{"compound": "C12H7CuN6O2", "space_group": "No. 4", "method": "r2SCAN+rVV10", "nearest-neighbour bond length d(N–H) [Å]": 1.03, "nearest-neighbour bond length d(C–H) [Å]": 1.09, "nearest-neighbour bond length d(C–N) [Å]": 1.15, "nearest-neighbour bond length d(C–O) [Å]": 1.22, "nearest-neighbour C–C distance [Å]": 1.38, "nearest-neighbour bond length d(Cu–N) [Å]": 1.91}
{"compound": "Pu2CdBa3O9", "space_group": "No. 164", "method": "DFT-r2SCAN", "nearest-neighbour bond length d(Pu–O) [Å]": 2.07, "nearest-neighbour bond length d(Cd–O) [Å]": 2.26, "nearest-neighbour bond length d(Ba–O) [Å]": 2.98}
{"compound": "Sn2SiS4", "space_group": "No. 14", "method": "r2SCAN+rVV10", "nearest-neighbour bond length d(Si–S) [Å]": 2.11, "nearest-neighbour bond length d(Sn–S) [Å]": 2.64}
{"compound": "Zn2Ru12P7", "space_group": "No. 174", "method": "DFT-r2SCAN", "nearest-neighbour bond length d(Ru–P) [Å]": 2.20, "nearest-neighbour bond length d(Ru–Zn) [Å]": 2.77}
{"compound": "AgF2", "space_group": "I4/mcm", "method": "DFT-r2SCAN", "nearest-neighbour bond length d(Ag–F) [Å]": 1.97}
{"compound": "SnPt6Ba2Ge", "space_group": "No. 12", "method": "DFT-r2SCAN", "nearest-neighbour bond length d(Pt–Ge) [Å]": 2.51, "nearest-neighbour bond length d(Pt–Sn) [Å]": 2.66, "nearest-neighbour bond length d(Ba–Pt) [Å]": 3.24}
{"compound": "PtNi8Ge2", "space_group": "No. 71", "method": "DFT-r2SCAN", "nearest-neighbour bond length d(Ni–Ge) [Å]": 2.37, "nearest-neighbour Ni–Ni distance [Å]": 2.46, "nearest-neighbour bond length d(Ni–Pt) [Å]": 2.50}
{"compound": "YCuS2", "space_group": "P21/c", "method": "DFT-r2SCAN", "nearest-neighbour bond length d(Cu–S) [Å]": 2.30, "nearest-neighbour bond length d(Y–S) [Å]": 2.76}
{"compound": "Sn2GaCa", "space_group": "No. 139", "method": "DFT-r2SCAN", "nearest-neighbour bond length d(Ca–Ga) [Å]": 3.16, "nearest-neighbour Sn–Sn distance [Å]": 3.16}
{"compound": "SnZnCd2F8", "space_group": "No. 65", "method": "DFT-r2SCAN", "nearest-neighbour bond length d(Zn–F) [Å]": 2.04, "nearest-neighbour bond length d(Cd–F) [Å]": 2.22, "nearest-neighbour bond length d(Sn–F) [Å]": 2.30}
{"compound": "In5CsTe8", "space_group": "No. 12", "method": "r2SCAN+rVV10", "nearest-neighbour bond length d(In–Te) [Å]": 2.76, "nearest-neighbour bond length d(Cs–Te) [Å]": 3.76}
{"compound": "Ga3RbI4", "space_group": "No. 65", "method": "r2SCAN+rVV10", "nearest-neighbour bond length d(Ga–I) [Å]": 3.23, "nearest-neighbour bond length d(Rb–I) [Å]": 3.49}